Simulation summary

orthorhombic FrCuNiF$_6$ (Imma, orthorhombic); r2SCAN+U; electron spin polarisation at ε$_F$ -100 %
hexagonal LaMgSn (P6$_3$/mmc, hexagonal); DFT (r2SCAN); electron spin polarisation at ε$_F$ -9 %
Ca2NiOsO6 (P21/c); r2SCAN+U; electron spin polarisation at ε$_F$ -100 %